We ran DFT-r2SCAN on tetragonal RhHf2N2 (I4/mmm) and found that its electron-phonon coupling parameter λ_ep is 0.35, its percentage of the electron-phonon coupling constant λ from the three lowest branches is 47 %, its superconducting critical temperature T_c is 0.00 K, its T_c (anisotropic) is 0.48 K, its electronic heat capacity coefficient renormalised by electron-phonon coupling is 4.1 mJ/(K² mol of formula units) and its DOS at E_F summed over both spin channels is 0.26 per eV per atom.

When La2IrPt3Al4 (P-4m2) is calculated with DFT-r2SCAN, the electron-phonon coupling parameter λ_ep is 0.67, the percentage of the electron-phonon coupling constant λ from the three lowest branches is 31 %, the superconducting critical temperature T_c is 2.7 K, the T_c (anisotropic) is 3.0 K, the Tc (McMillan) is 3.0 K and the Allen–Dynes T_c is 3.1 K.

We ran DFT-r2SCAN on hexagonal Zr3Cu4Si2 (P-62m) and found that its electron-phonon coupling parameter λ_ep is 0.33, its percentage of the electron-phonon coupling constant λ from the three lowest branches is 16 %, its superconducting critical temperature T_c is 0.00 K, its T_c (anisotropic) is 0.11 K, its electronic heat capacity coefficient renormalised by electron-phonon coupling is 13 mJ/(K² mol of formula units) and its DOS at E_F summed over both spin channels is 0.45 per eV per atom.

When Mg2Ga5 (I4/mmm) is calculated with DFT-r2SCAN, the electron-phonon coupling parameter λ_ep is 0.38, the percentage of the electron-phonon coupling constant λ from the three lowest branches is 20 %, the superconducting critical temperature T_c is 0.14 K, the T_c (anisotropic) is 0.16 K, the Tc (McMillan) is 0.17 K and the Allen–Dynes T_c is 0.17 K.

We ran DFT-PBEsol on tetragonal Fe8N (I4/mmm) and found that its electron-phonon coupling strength in the minority spin channel is 0.58 and its spin-resolved λ_tr for the minority channel is 0.56.

We ran DFT-r2SCAN on orthorhombic MgAlSi (Pnma) and found that its electron-phonon coupling parameter λ_ep is 0.37, its percentage of the electron-phonon coupling constant λ from the three lowest branches is 19 %, its superconducting critical temperature T_c is 0.20 K, its T_c (anisotropic) is 0.21 K, its Tc (McMillan) is 0.24 K and its Allen–Dynes T_c is 0.24 K.

We ran DFT-r2SCAN on tetragonal SrIr2In2 (I4/mmm) and found that its electron-phonon coupling parameter λ_ep is 0.30, its percentage of the electron-phonon coupling constant λ from the three lowest branches is 53 %, its superconducting critical temperature T_c is 0.00 K, its T_c (anisotropic) is 0.00 K, its electronic heat capacity coefficient renormalised by electron-phonon coupling is 5.8 mJ/(K² mol of formula units) and its DOS at E_F summed over both spin channels is 0.38 per eV per atom.

When hexagonal ZrP (P63/mmc) is calculated with DFT-r2SCAN, the electron-phonon coupling parameter λ_ep is 0.25, the percentage of the electron-phonon coupling constant λ from the three lowest branches is 18 %, the superconducting critical temperature T_c is 0.00 K, the T_c (anisotropic) is 0.00 K, the electronic heat capacity coefficient renormalised by electron-phonon coupling is 1.9 mJ/(K² mol of formula units) and the DOS at E_F summed over both spin channels is 0.32 per eV per atom.